Q: What does r²SCAN give for a random substitutional alloy of Al4C2.25Si0.75 (#166) (remark: The cell didn't keep the structure that is given, since its atoms moved up to 1.3 Å from their sites, so its values are those of a distorted form)?
A: The average length of the aluminum–carbon bonds in this structure is 2.14 Å and the average length of the aluminum–silicon bonds in this structure is 2.52 Å.

Task: estimate the r²SCAN result for a random substitutional alloy of Sr1.75Ba0.25SiO4 (#62) (remark: The cell didn't keep the structure that is given, since the atoms of one kind of site moved 0.35 Å together, so its values are those of a distorted form).
Answer: average length of the barium–oxygen bonds in this structure 2.68 Å and average length of the strontium–oxygen bonds in this structure 2.58 Å